According to r2SCAN+rVV10, Tl4Sn5Sb8Se24 (C2/m) has a cell volume of 2252 Å³ and a number of atoms in the cell of 82.
According to r2SCAN, RhSn₁₀Ge₄AsO₃₂ (No. 69) has a cell volume (192 atoms) of 2137 Å³.
According to r2SCAN, Rb₃CrS₄ (No. 37) has a cell volume V of 1002 Å³ and a number of formula units Z of 4.
According to SevenNet-l3i5 (machine-learned potential), Ru6Co6CuNi3 (Fmm2) has a volume of the conventional unit cell (64 atoms) of 770.8 Å³.
At the HSE06 level, TiSiO4 (Cmmm) shows a unit cell volume (12 atoms) of 108.2 Å³ and a volume per atom of 9.020 Å³.
At the PET-MAD-S 1.6 (machine-learned potential) level, AuGaS₂ (No. 122) shows a unit-cell volume of 337.7 Å³ and a number of formula units Z of 4.
At the r2SCAN+SOC level, Sr₂SbBr (No. 141) shows a cell volume V of 585.0 Å³ and a number of formula units Z of 4.
According to PET-MAD-S 1.6 (machine-learned potential), Hf₄RhZn (No. 123) has a conventional cell volume of 114.4 Å³ and a number of formula units Z of 1.
According to r2SCAN+rVV10, NaLa₅Se₈ (No. 82) has a conventional cell volume of 741.7 Å³, a number of formula units Z of 2 and a volume per atom of 26.49 Å³.
At the PET-MAD-S 1.6 (machine-learned potential) level, ScBAlN₃ (No. 156) shows a unit cell volume (6 atoms) of 50.34 Å³.
At the r2SCAN level, SrPdIn₆ (No. 123) shows a unit cell volume (8 atoms) of 207.7 Å³ and a volume per atom of 25.96 Å³.
According to BEEF-vdW, ordered Mg₀.₇₅Zn₀.₂₅Te (No. 215) has a unit-cell volume (8 atoms) of 286.8 Å³.
At the r2SCAN level, BaReO4 (Cmcm) shows a volume of the conventional unit cell of 352.1 Å³ and a number of formula units Z of 4.
At the PET-OMAD-S+D3(BJ) (machine-learned potential) level, NaLi2Ca6N3Te3 (C2/m) shows a unit cell volume (30 atoms) of 578.0 Å³ and a volume per atom of 19.27 Å³.
At the HSE06 level, Cs2Rh2SeS3 (Cm) shows a volume of the unit cell of 367.0 Å³ and a number of formula units Z of 2.
According to HISS, Mg₂RhAl (No. 194) has a unit cell volume (8 atoms) of 139.0 Å³.
At the PBE level, Sr₂InNbO₆ (No. 38) shows a unit-cell volume of 288.3 Å³, a number of atoms in the cell of 20 and a volume per atom of 14.42 Å³.
At the r2SCAN level, ZnHfZrN₃ (No. 160) shows a unit cell volume (hexagonal axes, 18 atoms) of 217.6 Å³.
At the r2SCAN+U level, rutile-type VF₂ shows a unit cell volume of 75.06 Å³, a number of atoms in the cell of 6 and a volume per atom of 12.51 Å³.
According to MEAM (force field), Fe₈Co₇Ni (No. 123) has a cell volume V (Z = 1) of 186.5 Å³ and a volume per atom of 11.65 Å³.
At the SCAN+rVV10 level, NbCu₂Co (No. 123) shows a conventional cell volume (Z = 1) of 50.39 Å³.
According to r2SCAN, AgSn (No. 87) has a unit cell volume of 360.7 Å³, a number of formula units Z of 8 and a volume per atom of 22.54 Å³.
At the PBEsol level, SnZr₂STe₄Se (No. 8) shows a volume of the conventional unit cell (18 atoms) of 504.0 Å³.
According to PBE, MoPtSi (No. 216) has a volume of the unit cell (Z = 4) of 207.6 Å³.